Q: What does HSE give for Ba2H6Os [Fm-3m, #225]?
A: The unit cell volume (Z = 4) is 519.1 Å³.

Q: What does GGA-PBEsol give for rutile-type palladium(II) fluoride [P4_2/mnm, #136]?
A: The unit cell volume (Z = 2) is 80.16 Å³ and the volume per atom is 13.36 Å³.

Q: What does PET-OMat-S (machine-learned potential) give for N5Ta4Zr [P-6m2, #187]?
A: The unit cell volume (Z = 1) is 111.9 Å³ and the volume per atom is 11.19 Å³.

Q: What does r²SCAN give for Bi2GaLa [P6/mmm, #191]?
A: The unit cell volume (Z = 6) is 713.3 Å³ and the volume per atom is 29.72 Å³.

Q: What does r²SCAN give for Br3RbV [P6_3/mmc, #194]?
A: The unit-cell volume (10 atoms) is 310.4 Å³.

Task: estimate the r²SCAN result for Tb2HfN2S2 [R3m].
Answer: cell volume V (hexagonal axes, Z = 3) 384.9 Å³ and volume per atom 18.33 Å³

Q: What does PET-OMAD-S (machine-learned potential) give for AlK2LiP2 [Ibam, #72]?
A: The unit cell volume (24 atoms) is 539.6 Å³.

Task: estimate the GGA-PBEsol result for Co3Ge3PdSi [Cm, #8].
Answer: volume of the unit cell 212.5 Å³ and number of formula units Z 2

Task: estimate the PET-MAD-S 1.6 (machine-learned potential) result for Ca3SnSe4 [Pm-3m].
Answer: unit cell volume 212.0 Å³ and number of atoms in the cell 8

Q: What does PET-OMat-S (machine-learned potential) give for Ni2PdSi4Zr [Pm, #6]?
A: The unit cell volume is 230.0 Å³ and the number of atoms in the cell is 16.

Task: estimate the PET-OMAD-S (machine-learned potential) result for Bi3In4Sb [P4mm, #99].
Answer: unit cell volume (8 atoms) 229.6 Å³

Task: estimate the PET-OMAD-S (machine-learned potential) result for C2CsPdRb [P3m1, #156].
Answer: unit cell volume (Z = 1) 135.2 Å³

Q: What does GGA-PBEsol give for kalsilite (AlKO4Si) [P6_3, #173]?
A: The volume of the unit cell (Z = 2) is 202.9 Å³.

Q: What does r2SCAN+rVV10 give for B6CuS2Si [C2/m, #12]?
A: The unit-cell volume is 462.8 Å³, the number of formula units Z is 4 and the volume per atom is 11.57 Å³.

Q: What does r2SCAN+rVV10 give for MoO10Sb2Te2 [C2/c, #15]?
A: The cell volume (Z = 4) is 901.8 Å³.

Q: What does AM05 give for La3Sn [Pm-3m, #221]?
A: The unit cell volume is 121.9 Å³, the number of atoms in the cell is 4 and the volume per atom is 30.48 Å³.

Q: What does OFR2 give for CHfOZr [P4/mmm, #123]?
A: The unit cell volume (4 atoms) is 48.37 Å³ and the volume per atom is 12.09 Å³.

Q: What does LDA give for niobium disulfide [Pa-3, #205]?
A: The volume of the unit cell (12 atoms) is 217.0 Å³.

Q: What does r²SCAN give for AuBr2Cl2K2 [Cmmm, #65]?
A: The volume of the conventional unit cell (Z = 2) is 442.6 Å³.

Task: estimate the r²SCAN result for niobium diphosphide [Cmc2_1, #36].
Answer: volume of the conventional unit cell (12 atoms) 194.8 Å³

Task: estimate the PBE+D3(BJ) result for HfS2Se2Zr [P-3m1, #164].
Answer: unit cell volume (6 atoms) 137.5 Å³

Task: estimate the HSE result for Al3As2BN2 [Cm, #8].
Answer: cell volume 222.3 Å³ and number of formula units Z 2

Q: What does MACE-MPA-0 (machine-learned potential) give for L12 MnNi3 [Pm-3m, #221]?
A: The conventional cell volume is 45.77 Å³ and the number of atoms in the cell is 4.

Task: estimate the SCAN result for N2ScTi [P4/mmm, #123].
Answer: volume of the conventional unit cell (4 atoms) 41.54 Å³ and volume per atom 10.39 Å³

Q: What does PET-OMat-S (machine-learned potential) give for Au2CrFePd8 [Fmmm, #69] (remark: not the ground state)?
A: The unit cell volume (48 atoms) is 736.2 Å³.

Q: What does rev-vdW-DF2 give for HInS [Pm, #6]?
A: The unit cell volume (6 atoms) is 136.7 Å³.

Task: estimate the PET-OMat-S (machine-learned potential) result for SSeSn3 [Cmcm, #63].
Answer: volume of the unit cell (Z = 4) 541.8 Å³

Q: What does SevenNet-l3i5 (machine-learned potential) give for Sc6Co2Ru3 [Immm]?
A: The volume of the conventional unit cell is 389.8 Å³ and the number of formula units Z is 2.

Q: What does r²SCAN give for AgGaZr [F-43m, #216]?
A: The cell volume is 244.5 Å³ and the number of formula units Z is 4.

Task: estimate the BEEF-vdW result for Pt2SnU [P6_3/mmc, #194] (remark: doubtful).
Answer: unit cell volume 184.0 Å³ and number of formula units Z 2

Q: What does HSE give for BaHf2O6Sr [R3, #146]?
A: The conventional cell volume (hexagonal axes, 30 atoms) is 463.6 Å³.

Q: What does MEAM (force field) give for CoPd [P3m1]?
A: The unit cell volume is 78.47 Å³ and the number of formula units Z is 3.